Simulation summary

r²SCAN gives La₃Mg₂Au₃Al (Amm2, no. 38) a unit cell volume of 444.8 Å³, a number of atoms in the cell of 18 and a volume per atom of 24.71 Å³.
PET-MAD-S 1.6 (machine-learned potential) gives TiNbSi₂ (Immm, no. 71) a unit cell volume of 120.8 Å³ and a number of formula units Z of 2.
PET-OMAD-S (machine-learned potential) predicts that Au₂In₃Sn (R3m, no. 160) has a unit cell volume (hexagonal axes, 18 atoms) of 425.4 Å³ and a volume per atom of 23.63 Å³.
DFT-LDA predicts that Cs₂Rb₂TlBr₅ (C2, no. 5) has a unit cell volume (20 atoms) of 787.6 Å³.
PET-OMAD-S (machine-learned potential) predicts that V5Pd (P4/mmm) has a unit cell volume of 79.34 Å³ and a number of atoms in the cell of 6.
PET-MAD-S 1.6 (machine-learned potential) gives SrGa₆ (P4/mmm, no. 123) a unit cell volume (Z = 1) of 145.5 Å³.
r2SCAN+rVV10 gives PtSiSb (Pbca, no. 61) a unit cell volume (Z = 8) of 464.6 Å³.
MACE-MPA-0 (machine-learned potential) predicts that Ta₃S₂ (Aem2, no. 39) has a unit cell volume (Z = 8) of 735.2 Å³ and a volume per atom of 18.38 Å³.